cubic CaPb3Te4 [Pm-3m] / GGA-PBEsol (remark: doubtful) / E_mix (ref. CaTe and PbTe, both Fm-3m) 9.518 meV/atom